{"compound": "ZnGa2GeN4", "space_group": "P-42m", "method": "r2SCAN", "K0 [GPa]": 194}
{"compound": "Ta5Al", "space_group": "Cmmm", "method": "r2SCAN", "K0 [GPa]": 189}
{"compound": "tin rhenium oxide SnReO₃", "space_group": "R3̄", "method": "r²SCAN+rVV10", "K0 [GPa]": 53}
{"compound": "intermetallic Zr₂TaIn", "space_group": "P4/mmm", "method": "HSE06", "K0 [GPa]": 116}
{"compound": "intermetallic LaGd₂Ni₉", "space_group": "R3̄m", "method": "r2SCAN", "K0 [GPa]": 134}
{"compound": "ZrCrB4", "space_group": "Pbam", "method": "r2SCAN", "K0 [GPa]": 247}
{"compound": "intermetallic TiPdZn₂", "space_group": "F4̄3m", "method": "r2SCAN", "K0 [GPa]": 144}
{"compound": "RbGaH", "space_group": "R-3m", "method": "MACE-MPA-0 (machine-learned potential)", "remark": "doubtful: it relaxed to a cell whose proportions differ from the given one's by over 8%", "K0 [GPa]": 15}
{"compound": "rubidium actinium palladium oxide RbAcPdO₃", "space_group": "C2/m", "method": "r2SCAN", "K0 [GPa]": 72}
{"compound": "niobium vanadium boride Nb₃V₃B₄", "space_group": "Amm2", "method": "r2SCAN", "K0 [GPa]": 256}
{"compound": "praseodymium cobalt germanide PrCoGe", "space_group": "P4/nmm", "method": "r2SCAN", "K0 [GPa]": 72}
{"compound": "intermetallic TiV₂Al₃", "space_group": "Cmmm", "method": "r2SCAN", "K0 [GPa]": 116}
{"compound": "intermetallic Y₆AgGa₂", "space_group": "Immm", "method": "r2SCAN", "K0 [GPa]": 56}
{"compound": "intermetallic Mn₂Fe₃Ga₃", "space_group": "Pmmm", "method": "r2SCAN", "K0 [GPa]": 114}
{"compound": "BaAg(SO4)2", "space_group": "P-1", "method": "r2SCAN", "K0 [GPa]": 52}
{"compound": "RbKHg2F6", "space_group": "Pmc21", "method": "r²SCAN+rVV10", "K0 [GPa]": 55}
{"compound": "titanium arsenide Ti₄As₃", "space_group": "I4̄3d", "method": "r2SCAN", "K0 [GPa]": 141}
{"compound": "Mg2Sc2Pd3Pt9", "space_group": "Cm", "system": "Cm order with 42% unlike pairs", "method": "PET-OMAD-S (machine-learned potential)", "K0 [GPa]": 198}
{"compound": "Mo5WPt2", "space_group": "C2/m", "method": "MACE-MPA-0 (machine-learned potential)", "K0 [GPa]": 211}
{"compound": "Pt2CuZn6", "space_group": "C2/m", "method": "r2SCAN", "K0 [GPa]": 146}
{"compound": "NiAu7", "space_group": "Fm-3m", "method": "r2SCAN", "K0 [GPa]": 159}
{"compound": "Cr2B", "space_group": "Fddd", "method": "PBEsol", "K0 [GPa]": 316}
{"compound": "intermetallic Nb₅Mo₃", "space_group": "P4/mmm", "method": "MACE-MPA-0 (machine-learned potential)", "K0 [GPa]": 217}
{"compound": "Nb2CuZn2Al", "space_group": "C2/m", "method": "PBEsol", "K0 [GPa]": 166}
{"compound": "intermetallic NbIr₃Al₂", "space_group": "P4/mmm", "method": "PBEsol", "K0 [GPa]": 261}
{"compound": "cobalt molybdenum nitride Co₃MoN₄", "space_group": "P4̄3m", "method": "r2SCAN", "K0 [GPa]": 139}
{"compound": "yttrium rhodium antimonide Y₃Rh₈Sb₄", "space_group": "Fm3̄m", "method": "r2SCAN", "K0 [GPa]": 159}
{"compound": "francium magnesium iodide FrMgI₃", "space_group": "P6₃/mmc", "method": "PBEsol", "K0 [GPa]": 12}
{"compound": "HfTiNbC3", "space_group": "Imm2", "method": "r2SCAN", "K0 [GPa]": 273}
{"compound": "EuRhAl4Si2", "space_group": "P4/mmm", "method": "r2SCAN", "K0 [GPa]": 99}
{"compound": "Heusler ScAu₂Al", "method": "PBEsol", "K0 [GPa]": 132}
{"compound": "rock-salt AgCl", "space_group": "Fm-3m", "method": "r²SCAN+D3", "K0 [GPa]": 54, "experiment": "bulk modulus = 42 GPa (300 K, isothermal, from elastic constants)"}